{"formula": "Sm2CoScO6", "sg": "P21/c", "xc": "r²SCAN", "volume of the conventional unit cell [Å³]": 230.4, "number of formula units Z": 2}
{"formula": "Li2NiSi2", "sg": "I41/amd, #141", "xc": "HSE06", "volume of the conventional unit cell [Å³]": 646.4, "number of atoms in the cell": 40}
{"formula": "Ir2Sn", "sg": "Pnma, #62", "xc": "PBE", "volume of the conventional unit cell [Å³]": 197.3, "number of formula units Z": 4, "volume per atom [Å³]": 16.44}
{"formula": "CaGa2", "sg": "P63/mmc", "xc": "PET-OMat-S (machine-learned potential)", "volume of the conventional unit cell (6 atoms) [Å³]": 129.4}
{"formula": "NpPt4Ag", "sg": "F-43m, #216", "xc": "r2SCAN+rVV10", "volume of the conventional unit cell [Å³]": 423.4, "number of formula units Z": 4, "volume per atom [Å³]": 17.64}
{"formula": "CdYAsSe", "sg": "R3m", "xc": "TPSS", "volume of the conventional unit cell (hexagonal axes, Z = 3) [Å³]": 384.8}
{"formula": "Tl3ScF6", "sg": "Fm-3m, #225", "xc": "r²SCAN", "volume of the conventional unit cell [Å³]": 780.8, "number of formula units Z": 4}
{"formula": "ScRhCl6", "sg": "C2, #5", "xc": "r2SCAN+rVV10", "volume of the conventional unit cell (16 atoms) [Å³]": 374.6}
{"formula": "Gd2Cu9Al8", "sg": "R-3m, #166", "xc": "r²SCAN", "volume of the conventional unit cell (hexagonal axes, 57 atoms) [Å³]": 844.2, "volume per atom [Å³]": 14.81}
{"formula": "Li2PmNpO6", "sg": "R-3, #148", "xc": "r²SCAN", "volume of the conventional unit cell (hexagonal axes, 30 atoms) [Å³]": 392.4, "volume per atom [Å³]": 13.08}
{"formula": "Al3TaO7", "sg": "C2221, #20", "xc": "PBEsol", "volume of the conventional unit cell [Å³]": 441.0, "number of atoms in the cell": 44}
{"formula": "InAl5PSb5", "sg": "P3m1, #156", "xc": "PBEsol0", "volume of the conventional unit cell [Å³]": 335.7, "number of atoms in the cell": 12, "volume per atom [Å³]": 27.97}
{"formula": "Cu2InGaO4", "sg": "P2/m, #10", "xc": "WC", "volume of the conventional unit cell [Å³]": 97.82, "number of formula units Z": 1}
{"formula": "PbBi(OH)Te2·2H2O", "sg": "Cm, #8", "xc": "optB86b-vdW", "volume of the conventional unit cell [Å³]": 429.4, "number of atoms in the cell": 24, "volume per atom [Å³]": 17.89}
{"formula": "hcp Mg", "xc": "PBE", "volume of the conventional unit cell (2 atoms) [Å³]": 45.89, "volume per atom [Å³]": 22.95}
{"formula": "ScPbSe2", "sg": "P4/mmm, #123", "xc": "PET-OMAD-S (machine-learned potential)", "volume of the conventional unit cell [Å³]": 97.13, "number of atoms in the cell": 4}
{"formula": "RhBe4Ge", "sg": "F-43m, #216", "xc": "r²SCAN", "volume of the conventional unit cell [Å³]": 235.7, "number of formula units Z": 4, "volume per atom [Å³]": 9.820}
{"formula": "L21 VNi2Ga", "xc": "r²SCAN", "volume of the conventional unit cell [Å³]": 189.2, "number of atoms in the cell": 16}
{"formula": "MgZr3", "sg": "I4/mmm, #139", "xc": "PBEsol", "volume of the conventional unit cell [Å³]": 173.0, "number of formula units Z": 2}
{"formula": "InGa3P3As", "sg": "R3m, #160", "xc": "rVV10", "volume of the conventional unit cell (hexagonal axes) [Å³]": 557.9, "number of atoms in the cell": 24, "volume per atom [Å³]": 23.25}
{"formula": "Ir4Ni", "sg": "R-3m", "xc": "r²SCAN", "volume of the conventional unit cell (hexagonal axes, 15 atoms) [Å³]": 203.6}
{"formula": "Rb2NpO4", "sg": "I4/mmm, #139", "xc": "r2SCAN+U", "volume of the conventional unit cell (Z = 2) [Å³]": 261.0}
{"formula": "MnFe2Co", "sg": "P-6m2, #187", "xc": "MEAM (force field)", "volume of the conventional unit cell (Z = 1) [Å³]": 46.89}
{"formula": "MgTiO3", "sg": "P4mm, #99", "xc": "LDA", "volume of the conventional unit cell [Å³]": 58.43, "number of formula units Z": 1}